Simulation summary

| compound | space group | theory | result |
|---|---|---|---|
| Al2VBr8 (aluminum vanadium bromide) | C2/m, no. 12 | r2SCAN+U+rVV10 | volume of the unit cell (Z = 2) 665.1 Å³ |
| Au2Ni2V2O11 (gold nickel vanadium oxide) | C2/m, no. 12 | PBE+U | cell volume V (Z = 2) 426.4 Å³ |
| Ni3Ga2Si (nickel gallium silicide) | P-3m1, no. 164 | r2SCAN | unit cell volume 69.24 Å³; number of formula units Z 1 |
| Ge3Si3N8 | Pm, no. 6 | PBEsol | conventional cell volume 159.6 Å³; number of atoms in the cell 14; volume per atom 11.40 Å³ |
| Sc2AsSe | P4/mmm | TM | cell volume V (4 atoms) 80.32 Å³; volume per atom 20.08 Å³ |
| BaMnSn2 intermetallic | I4/mmm, no. 139 | PBEsol | conventional cell volume (Z = 4) 468.6 Å³ |
| BaMgTe2 (barium magnesium telluride) | R3m, no. 160 | PET-MAD-S 1.6 (machine-learned potential) | volume of the unit cell (hexagonal axes) 406.9 Å³; number of atoms in the cell 12 |
| WRh2Al intermetallic | P4/mmm, no. 123 | TM | cell volume V 55.52 Å³; number of formula units Z 1 |
| CdAt3 | C2, no. 5 | LDA | unit cell volume 671.7 Å³; number of atoms in the cell 16 |
| HfAuAg intermetallic | I4mm, no. 107 | r2SCAN | unit cell volume 109.5 Å³; number of atoms in the cell 6 |
| Pt2NiGa intermetallic | I4/mmm, no. 139 | r2SCAN | volume of the unit cell (8 atoms) 110.4 Å³; volume per atom 13.80 Å³ |
| InGaBAlP4 | Pm, no. 6 | r2SCAN | unit cell volume (8 atoms) 154.4 Å³ |